Simulation summary

## Cu₂CrSiSe₄ (Pmn2₁), +1.2% biaxial strain parallel to (100)
PBEsol+DMFT results
long-time d-shell moment in the paramagnet (maximum over sites): 4.469 μB
largest instantaneous d-shell magnetic moment: 4.534 μB

## Ca₂RhPdGa (Imm2)
MACE-MPA-0 (machine-learned potential) results
lowest zone-center optical phonon frequency (negative if imaginary): 88.05 1/cm